Computed values

Formula; Space group; System; Theory; Remark; Result
Y5SbSe5; No. 12; -; r2SCAN+rVV10; -; "unscreened plasma energy of free electrons 3.62 eV; least unscreened plasma energy over polarisations 3.11 eV; lowest plasmon 1.49 eV; width of clear window above plasmon 0.54 eV; sunlight absorbed by an opaque piece 64 %; daylight through a 10 nm film 78 %"
(010)-oriented C6H12Ga4O18P6 surface; No. 2; top layer Ga, then O; r2SCAN+rVV10; -; surface energy 0.81 J/m²
AgPdCrO4; Imma; -; r2SCAN+U; -; "field gradient Vzz (Ag) -3.10 ×10²¹ V/m²; field gradient's asymmetry (Ag) 0.00; field gradient Vzz (Cr) -3.28 ×10²¹ V/m²; field gradient's asymmetry (Cr) 0.87; quadrupole coupling size (Cr) 11.9 MHz; highest NQR line (Cr) 6.66 MHz"
InAgI4; No. 82; -; r2SCAN+rVV10; -; "energy to give off solid I 0.55 eV per I atom; mass that the first step gives off as I 17.4 %"
amorphous Ta2O5; -; interstitial N; hybrid DFT (HSE06); "this method missed its lab check; a learned potential made the glass"; standard deviation over sites of the vertical level above valence band (charge -3 to -2) 0.19 eV
2H-WSe2; -; Nb–P complex (Nb_W–P_Se); hybrid DFT (HSE06); -; "transition level above valence band (0/-1) 0.18 eV; transition level below conduction band (0/-1) 1.27 eV; transition level above valence band (-1/-2) 0.64 eV; transition level below conduction band (-1/-2) 0.81 eV"
Sn4AgMg3Ba2; No. 115; -; DFT (r2SCAN); -; "electrons per atom (filled shells, Sn 5p) 3.8; band centre from the Fermi level (filled shells, Sn 5p) -1.88 eV"
Mo2Hf5; No. 139; -; DFT (PBEsol); -; density of states within about 0.2 eV of the Fermi level 1.158 states/eV per atom
Ga4ZnRh; No. 140; -; DFT (r2SCAN); -; "unscreened plasma energy of free electrons 5.19 eV; least unscreened plasma energy over polarisations 5.03 eV; lowest plasmon 14.74 eV; plasmonic quality −ε1/ε2 at 633 nm 0.28; sunlight absorbed by an opaque piece 35 %; daylight through a 10 nm film 24 %"
monolayer h-BN on ZrSiS; -; -; r2SCAN+rVV10; -; "unrelaxed work of separation 0.278 J/m²; spacing 3.37 Å; work function of the contact 4.849 eV; change of vacuum level on adding the sheet -0.188 eV"
ordered Cd0.25Zn0.75S; No. 160; under 6 GPa; hybrid DFT (HSE06); -; volume 19.8 Å³ per atom
SbSe2; R-3m; sheet, 2 layers; rVV10; -; cleavage energy 0.46 J/m²